LDA predicts that CuBr (Fm-3m) has a conventional cell volume of 139.3 Å³, a number of atoms in the cell of 8 and a volume per atom of 17.42 Å³.